First-principles data

Ba3Mo2O9 in #167 by r²SCAN+rVV10 => magnetic moment 0.00 μB/formula unit